First-principles data

r²SCAN predicts that tetragonal strontium iron iridium phosphide SrFeIrP<sub>2</sub> (#119) has an EFG tensor eigenvalue V<sub>zz</sub> for Sr of -2.64 ×10²¹ V/m², an asymmetry parameter of the electric field gradient at Sr of 0.13, a Sr quadrupolar coupling constant C<sub>Q</sub> (absolute value) of 19.5 MHz, a highest pure quadrupole resonance frequency of strontium of 3.25 MHz, an EFG tensor eigenvalue V<sub>zz</sub> for Fe of 3.05 ×10²¹ V/m² and an asymmetry parameter of the electric field gradient at Fe of 0.57. r²SCAN predicts that orthorhombic intermetallic Ca<sub>3</sub>Pd<sub>2</sub>Al<sub>9</sub> (#71) has an EFG tensor eigenvalue V<sub>zz</sub> for Pd of -3.23 ×10²¹ V/m², an asymmetry parameter of the electric field gradient at Pd of 0.86, a Pd quadrupolar coupling constant C<sub>Q</sub> (absolute value) of 51.5 MHz and a highest pure quadrupole resonance frequency of palladium of 13.9 MHz. r²SCAN predicts that monoclinic silver platinum fluoride AgPtF<sub>5</sub> (#15) has an EFG tensor eigenvalue V<sub>zz</sub> for Ag of -2.76 ×10²¹ V/m² and an asymmetry parameter of the electric field gradient at Ag of 0.60. r²SCAN gives hexagonal intermetallic FeNi<sub>6</sub>Zn<sub>2</sub> (#189) an EFG tensor eigenvalue V<sub>zz</sub> for Fe of -0.51 ×10²¹ V/m², an asymmetry parameter of the electric field gradient at Fe of 0.00, an EFG tensor eigenvalue V<sub>zz</sub> for Zn of 4.78 ×10²¹ V/m², an asymmetry parameter of the electric field gradient at Zn of 0.00, a Zn quadrupolar coupling constant C<sub>Q</sub> (absolute value) of 14.1 MHz and a highest pure quadrupole resonance frequency of zinc of 4.23 MHz. r²SCAN gives Co3PtAl4 (P4/mmm) an EFG tensor eigenvalue V<sub>zz</sub> for Al of 0.08 ×10²¹ V/m², an Al quadrupolar coupling constant C<sub>Q</sub> (absolute value) of 0.276 MHz and a highest pure quadrupole resonance frequency of aluminum of 0.083 MHz. r²SCAN predicts that monoclinic intermetallic Sc<sub>8</sub>Ag<sub>2</sub>Sn (#12) has an EFG tensor eigenvalue V<sub>zz</sub> for Ag of 3.60 ×10²¹ V/m², an asymmetry parameter of the electric field gradient at Ag of 0.68, an EFG tensor eigenvalue V<sub>zz</sub> for Sn of 6.28 ×10²¹ V/m² and an asymmetry parameter of the electric field gradient at Sn of 0.91. r²SCAN gives trigonal silver nickel sulfide AgNi<sub>2</sub>S<sub>3</sub> (#164) an EFG tensor eigenvalue V<sub>zz</sub> for Ag of -2.99 ×10²¹ V/m², an asymmetry parameter of the electric field gradient at Ag of 0.00, an EFG tensor eigenvalue V<sub>zz</sub> for S of -4.44 ×10²¹ V/m², an asymmetry parameter of the electric field gradient at S of 0.83, a S quadrupolar coupling constant C<sub>Q</sub> (absolute value) of 7.45 MHz and a highest pure quadrupole resonance frequency of sulfur of 4.13 MHz. r²SCAN gives Rb2KAgF6 (I4/m) an EFG tensor eigenvalue V<sub>zz</sub> for Rb of -3.86 ×10²¹ V/m², an asymmetry parameter of the electric field gradient at Rb of 0.00, a Rb quadrupolar coupling constant C<sub>Q</sub> (absolute value) of 12.4 MHz, a highest pure quadrupole resonance frequency of rubidium of 6.22 MHz, an EFG tensor eigenvalue V<sub>zz</sub> for K of 0.30 ×10²¹ V/m² and an asymmetry parameter of the electric field gradient at K of 0.01. r²SCAN gives monoclinic Ba<sub>2</sub>Ru<sub>2</sub>As<sub>2</sub>N (#12) an EFG tensor eigenvalue V<sub>zz</sub> for Ba of 4.11 ×10²¹ V/m², an asymmetry parameter of the electric field gradient at Ba of 0.54, a Ba quadrupolar coupling constant C<sub>Q</sub> (absolute value) of 23.5 MHz, a highest pure quadrupole resonance frequency of barium of 12.3 MHz, an EFG tensor eigenvalue V<sub>zz</sub> for Ru of 2.32 ×10²¹ V/m² and an asymmetry parameter of the electric field gradient at Ru of 0.24. r2SCAN+U predicts that Pu3Cl3F5 (P-62m) has an EFG tensor eigenvalue V<sub>zz</sub> for Cl of 5.41 ×10²¹ V/m², an asymmetry parameter of the electric field gradient at Cl of 0.08, a Cl quadrupolar coupling constant C<sub>Q</sub> (absolute value) of 10.7 MHz and a highest pure quadrupole resonance frequency of chlorine of 5.35 MHz. r2SCAN+rVV10 gives monoclinic BiCdO<sub>2</sub>At (#11) an EFG tensor eigenvalue V<sub>zz</sub> for Bi of -33.2 ×10²¹ V/m², an asymmetry parameter of the electric field gradient at Bi of 0.65, a Bi quadrupolar coupling constant C<sub>Q</sub> (absolute value) of 339 MHz, a highest pure quadrupole resonance frequency of bismuth of 54.5 MHz, an EFG tensor eigenvalue V<sub>zz</sub> for Cd of 9.49 ×10²¹ V/m² and an asymmetry parameter of the electric field gradient at Cd of 0.22. r2SCAN+rVV10 predicts that C5H6IN3O2 (P212121) has an EFG tensor eigenvalue V<sub>zz</sub> for I of 7.70 ×10²¹ V/m², an asymmetry parameter of the electric field gradient at I of 0.94, an I quadrupolar coupling constant C<sub>Q</sub> (absolute value) of 128 MHz and a highest pure quadrupole resonance frequency of iodine of 34.2 MHz. r2SCAN+rVV10 gives monoclinic potassium lead tin chloride KPbSnCl<sub>5</sub> (#15) an EFG tensor eigenvalue V<sub>zz</sub> for Sn of -9.47 ×10²¹ V/m² and an asymmetry parameter of the electric field gradient at Sn of 0.40. r²SCAN predicts that rhombohedral Sc<sub>8</sub>Ge<sub>3</sub>PSe<sub>4</sub> (#166) has an EFG tensor eigenvalue V<sub>zz</sub> for Ge of 0.56 ×10²¹ V/m², an asymmetry parameter of the electric field gradient at Ge of 0.60, a Ge quadrupolar coupling constant C<sub>Q</sub> (absolute value) of 2.66 MHz, a highest pure quadrupole resonance frequency of germanium of 0.431 MHz, an EFG tensor eigenvalue V<sub>zz</sub> for P of 0.27 ×10²¹ V/m² and an asymmetry parameter of the electric field gradient at P of 0.00. r²SCAN predicts that monoclinic Sr2PbPtO6 (P21/c, monoclinic) has an EFG tensor eigenvalue V<sub>zz</sub> for Sr of -5.31 ×10²¹ V/m², an asymmetry parameter of the electric field gradient at Sr of 0.25, a Sr quadrupolar coupling constant C<sub>Q</sub> (absolute value) of 39.2 MHz, a highest pure quadrupole resonance frequency of strontium of 6.49 MHz, an EFG tensor eigenvalue V<sub>zz</sub> for Pb of -3.61 ×10²¹ V/m² and an asymmetry parameter of the electric field gradient at Pb of 0.42. r²SCAN predicts that trigonal barium iron cadmium hydride BaFeCd<sub>2</sub>H<sub>8</sub> (#164) has an EFG tensor eigenvalue V<sub>zz</sub> for Cd of -3.29 ×10²¹ V/m² and an asymmetry parameter of the electric field gradient at Cd of 0.00. r²SCAN gives rhombohedral Ti<sub>5</sub>Al<sub>2</sub>C<sub>2</sub>N (#166) an EFG tensor eigenvalue V<sub>zz</sub> for Al of -4.31 ×10²¹ V/m², an asymmetry parameter of the electric field gradient at Al of 0.00, an Al quadrupolar coupling constant C<sub>Q</sub> (absolute value) of 15.3 MHz, a highest pure quadrupole resonance frequency of aluminum of 4.58 MHz, an EFG tensor eigenvalue V<sub>zz</sub> for C of 0.50 ×10²¹ V/m² and an asymmetry parameter of the electric field gradient at C of 0.00. r2SCAN+rVV10 gives monoclinic potassium scandium neptunium sulfide K<sub>2</sub>Sc<sub>2</sub>NpS<sub>6</sub> (#12) an EFG tensor eigenvalue V<sub>zz</sub> for K of -2.06 ×10²¹ V/m², an asymmetry parameter of the electric field gradient at K of 0.01, a K quadrupolar coupling constant C<sub>Q</sub> (absolute value) of 3.01 MHz, a highest pure quadrupole resonance frequency of potassium of 1.50 MHz, an EFG tensor eigenvalue V<sub>zz</sub> for Sc of 0.45 ×10²¹ V/m² and an asymmetry parameter of the electric field gradient at Sc of 0.37. r2SCAN+U gives perovskite KCoF3 (Pm-3m) an EFG tensor eigenvalue V<sub>zz</sub> for K of 0.082 ×10²¹ V/m², an asymmetry parameter of the electric field gradient at K of 0.00, a K quadrupolar coupling constant C<sub>Q</sub> (absolute value) of 0.120 MHz, a highest pure quadrupole resonance frequency of potassium of 0.060 MHz, an EFG tensor eigenvalue V<sub>zz</sub> for Co of 9.77 ×10²¹ V/m² and an asymmetry parameter of the electric field gradient at Co of 0.00. r²SCAN predicts that Fe3AuN (Pm-3m) has an EFG tensor eigenvalue V<sub>zz</sub> for Fe of -2.08 ×10²¹ V/m², an asymmetry parameter of the electric field gradient at Fe of 0.00, an EFG tensor eigenvalue V<sub>zz</sub> for Au of 0.00 ×10²¹ V/m² and an EFG tensor eigenvalue V<sub>zz</sub> for N of 0.00 ×10²¹ V/m². r²SCAN gives cubic silver nickel selenide AgNi<sub>4</sub>Se<sub>8</sub> (#216) an EFG tensor eigenvalue V<sub>zz</sub> for Ag of 0.00 ×10²¹ V/m², an EFG tensor eigenvalue V<sub>zz</sub> for Ni of -0.26 ×10²¹ V/m², an asymmetry parameter of the electric field gradient at Ni of 0.00, a Ni quadrupolar coupling constant C<sub>Q</sub> (absolute value) of 1.00 MHz and a highest pure quadrupole resonance frequency of nickel of 0.501 MHz. r²SCAN gives tetragonal intermetallic Sc<sub>5</sub>ZrIr<sub>4</sub> (#123) an EFG tensor eigenvalue V<sub>zz</sub> for Zr of 5.42 ×10²¹ V/m², an asymmetry parameter of the electric field gradient at Zr of 0.00, a Zr quadrupolar coupling constant C<sub>Q</sub> (absolute value) of 23.1 MHz and a highest pure quadrupole resonance frequency of zirconium of 6.92 MHz. r²SCAN predicts that orthorhombic intermetallic YCoSn<sub>2</sub> (#63) has an EFG tensor eigenvalue V<sub>zz</sub> for Sn of 15.1 ×10²¹ V/m² and an asymmetry parameter of the electric field gradient at Sn of 0.48. r2SCAN+rVV10 gives tetragonal ThSbTe (#129) an EFG tensor eigenvalue V<sub>zz</sub> for Th of -7.23 ×10²¹ V/m², an asymmetry parameter of the electric field gradient at Th of 0.00, a Th quadrupolar coupling constant C<sub>Q</sub> (absolute value) of 543 MHz, a highest pure quadrupole resonance frequency of thorium of 163 MHz, an EFG tensor eigenvalue V<sub>zz</sub> for Sb of -26.6 ×10²¹ V/m² and an asymmetry parameter of the electric field gradient at Sb of 0.00.